Simulation summary

PBEsol predicts that AlAu2Cu9 (P-3m1) has a formation energy of -0.1 eV/atom.